Computed values

| Compound | Space group | Theory | one-dimensional rms displacement of Ag atoms at 0 K [Å] | one-dimensional rms displacement of Cd atoms at 0 K [Å] | one-dimensional rms displacement of Si atoms at 0 K [Å] | one-dimensional rms displacement of Se atoms at 0 K [Å] | one-dimensional rms displacement of S atoms at 0 K [Å] |
|---|---|---|---|---|---|---|---|
| Ag2CdSiSe2S2 | Fmm2 | r2SCAN | 0.058 | 0.049 | 0.049 | 0.047 | 0.054 |